Computed values

| Formula | Symmetry | Functional | Result |
|---|---|---|---|
| AgTiF$_7$ | P2/c | r²SCAN+rVV10 | unit cell volume (18 atoms) 265.0 Å³ |
| Sr$_2$TiNbO$_6$ | P4/mmm | PBE | conventional cell volume (Z = 1) 128.6 Å³; volume per atom 12.86 Å³ |
| merenskyite (palladium ditelluride) | - | r²SCAN+rVV10 | unit cell volume 73.38 Å³; number of atoms in the cell 3 |
| Fe$_7$Pd$_6$ | Pbam | r2SCAN | volume of the conventional unit cell (26 atoms) 351.5 Å³; volume per atom 13.52 Å³ |